alpha-manganese sulfate by PBE+U -> volume of the unit cell 295.4 Å³, number of formula units Z 4, volume per atom 12.31 Å³
MgCaAsI in No. 166 by HSE06+D3 -> cell volume (hexagonal axes, 24 atoms) 668.4 Å³
Zn5Pt in No. 10 by r2SCAN+SOC -> conventional cell volume (Z = 1) 83.66 Å³
Ca4YIn5 in P4/mmm by r2SCAN -> unit cell volume (10 atoms) 279.0 Å³